With r2SCAN shifted to the HSE06 gap, we obtain for La6N3S4Cl (Pnma, no. 62) a refractive index n (λ → ∞) of 2.44, a clamped-ion dielectric permittivity ε(∞) of 5.96, a refractive index n (λ = 589 nm) of 2.63, a long-wavelength birefringence of 0.061, a birefringence at 589 nm of 0.054 and a lowest photon energy with direct absorption coefficient α_dir ≥ 1 μm⁻¹ of 2.41 eV.
With r2SCAN+rVV10 shifted to the HSE06 gap, we obtain for Na2AgNdI6 (R3, no. 146) a refractive index n (λ → ∞) of 1.99, a clamped-ion dielectric permittivity ε(∞) of 3.97, a refractive index n (λ = 589 nm) of 2.07, a long-wavelength birefringence of 0.070, a birefringence at 589 nm of 0.084 and an Abbe number Vd of 18.
Calculations on platinum triiodide (C2/c, no. 15) with r2SCAN+rVV10 shifted to the HSE06 gap yield a refractive index n (λ → ∞) of 3.56, a clamped-ion dielectric permittivity ε(∞) of 12.7, a refractive index n (λ = 589 nm) of 3.75, a long-wavelength birefringence of 0.635, a birefringence at 589 nm of 0.433 and a lowest photon energy with direct absorption coefficient α_dir ≥ 1 μm⁻¹ of 1.29 eV.
Calculations on NaBa4CuO4(CO3)2 (I-42m) with r2SCAN shifted to the HSE06 gap yield a refractive index n (λ → ∞) of 1.84, a clamped-ion dielectric permittivity ε(∞) of 3.40, a refractive index n (λ = 589 nm) of 1.89, a long-wavelength birefringence of 0.075, a birefringence at 589 nm of 0.106 and an Abbe number Vd of 25.
Calculations on Cs3Cd2SnF9 (P-3m1) with r2SCAN shifted to the HSE06 gap yield a refractive index n (λ → ∞) of 1.66, a clamped-ion dielectric permittivity ε(∞) of 2.77, a refractive index n (λ = 589 nm) of 1.70, a long-wavelength birefringence of 0.003, a birefringence at 589 nm of 0.003 and an Abbe number Vd of 28.
Calculations on BaCoRhO6 (P1, no. 1) with r2SCAN+U shifted to the HSE06 gap yield a refractive index n (λ → ∞) of 2.83, a clamped-ion dielectric permittivity ε(∞) of 8.03, a refractive index n (λ = 589 nm) of 3.08, a long-wavelength birefringence of 0.530, a birefringence at 589 nm of 0.948 and a lowest photon energy with direct absorption coefficient α_dir ≥ 1 μm⁻¹ of 1.49 eV.
With r2SCAN shifted to the HSE06 gap, we obtain for BeGeAsP (Cc, no. 9) a refractive index n (λ → ∞) of 3.16, a clamped-ion dielectric permittivity ε(∞) of 9.97, a refractive index n (λ = 589 nm) of 3.55, a long-wavelength birefringence of 0.074, a birefringence at 589 nm of 0.131 and a lowest photon energy with direct absorption coefficient α_dir ≥ 1 μm⁻¹ of 2.59 eV.
With r2SCAN+rVV10 shifted to the HSE06 gap, we obtain for Cs2CeHo2Se6 (C2/m) a refractive index n (λ → ∞) of 2.29, a clamped-ion dielectric permittivity ε(∞) of 5.24, a refractive index n (λ = 589 nm) of 2.57, a long-wavelength birefringence of 0.209, a birefringence at 589 nm of 0.423 and a lowest photon energy with direct absorption coefficient α_dir ≥ 1 μm⁻¹ of 2.35 eV.